tetragonal FrRb4Au5 (P4/mmm) by DFT-r2SCAN -> hole mass (in the ab plane) 0.22 m_e, hole mass (along c) 0.21 m_e
hexagonal LaScZn4 (P6/mmm) by DFT-r2SCAN -> states at the Fermi level per eV per atom of its element (La 5d) 1.67, states at the Fermi level per eV per atom of its element (La 4f) 0.087, states at the Fermi level per eV per atom of its element (Sc 3d) 0.83, states at the Fermi level per eV per atom of its element (Zn 3d) 0.012
cubic Ba2GaRuO6 (Fm-3m) by DFT-r2SCAN -> quadrupole coupling size (Ga) 0.053 MHz, highest NQR line (Ga) 0.027 MHz, field gradient Vzz (Ru) -0.039 ×10²¹ V/m², field gradient's asymmetry (Ru) 0.00, quadrupole coupling size (Ru) 0.431 MHz, highest NQR line (Ru) 0.129 MHz
orthorhombic UBN (Cmcm) by DFT-r2SCAN -> colour CIELAB (L*) 75, colour CIELAB (a*) -1, colour CIELAB (b*) 3, colour CIELAB (C*) 3
orthorhombic Na3TaSe3Te (Cmc21) by DFT-HSE06 -> formation energy -1.01 eV/atom
monoclinic Rb2BaUSe4 (P2/m) by r2SCAN+rVV10 -> band centre from the valence band top (filled shells, U 5f) -0.82 eV, electrons per atom (filled shells, Se 4p) 4.9, band centre from the valence band top (filled shells, Se 4p) -2.11 eV
triclinic C9H17Cl4N3O5Pt (P-1) by r2SCAN+rVV10 -> cohesive energy with spin-orbit coupling 4.25 eV/atom
SrB2Se6 (Cmc21) by r2SCAN+rVV10 (remark: without LO-TO splitting) -> highest zone-center phonon frequency 666 cm-1
orthorhombic KGeON (Pca21) by DFT-r2SCAN -> nearest neighbours (Ge–O) 1.74 Å, nearest neighbours (Ge–N) 1.85 Å, nearest neighbours (K–O) 2.67 Å
Zr2CoPd3Ge3 (Amm2) by PBEsol+DMFT -> largest lasting moment of a d shell in the paramagnet 0.292 μB, largest instantaneous moment of a d shell 1.444 μB, mass enhancement of the quasiparticles 1.151
tetragonal Hf2CO (P4/mmm) by DFT-r2SCAN -> lowest optical phonon at the zone centre (negative if imaginary) 134.4 cm⁻¹
rhombohedral Ca3Mg7Al2 (R-3m) by DFT-r2SCAN -> unscreened plasma energy of free electrons 3.74 eV, least unscreened plasma energy over polarisations 3.39 eV, lowest plasmon 10.84 eV, plasmonic quality −ε1/ε2 at 633 nm 0.93, sunlight absorbed by an opaque piece 24 %, daylight through a 10 nm film 29 %
TaAlCo4 (F-43m), on the lattice of TaNiCo4 by DFT-PBEsol -> density of states within about 0.2 eV of the Fermi level 1.200 states/eV per atom
monoclinic Ca2ScSbO6 (P21/m) by DFT-r2SCAN -> mean electron effective mass 0.57 m_e
tetragonal YbAu2Si2 (I4/mmm) by DFT-r2SCAN -> states at the Fermi level 0.41 per eV per atom
orthorhombic HgCd3Se2Te2 (Amm2) by RS-DDH -> calculated band gap 0.78 eV
rhombohedral AlMo(BO3)2 (R32) by r2SCAN+DMFT at 600 K -> magnetic ions' share of the states at the poorer edge of the gap by DMFT, taken as 0 if there is no gap or a wide band sets it 87 %
C11H17ClO3Pd (P-1) by r2SCAN+rVV10 -> mean Bader basin volume (Pd) 21.1 Å³, mean Bader basin volume (H) 6.6 Å³, mean Bader basin volume (C) 8.4 Å³, mean Bader basin volume (O) 16.8 Å³, mean Bader basin volume (Cl) 30.1 Å³
hexagonal Sm3TiSb5 (P63/mcm) by r2SCAN+rVV10 -> states at Fermi level with spin-orbit coupling 0.28 per eV per atom
triclinic C4H4Mn3O10P2 (P-1) by r2SCAN+U+rVV10 -> elastic constant (C45) 0.3 GPa, elastic constant (C46) 6.5 GPa, elastic constant (C56) -5.4 GPa
hexagonal YSH (P-6m2) by TASK -> calculated band gap 2.86 eV
LaRuAsF (P4/nmm) by DFT-r2SCAN -> permittivity at 633 nm (ε1) 11, permittivity at 633 nm (ε2) 18
monoclinic AlSbO4 (P2/c), no spin by r2SCAN+rVV10 -> volume 9.9 Å³/atom
film of I41/amd yttrium disilicide (001) on F-43m indium antimonide (110) by r2SCAN+rVV10 -> shortest distance across 2.59 Å, interface dipole 0.30 eV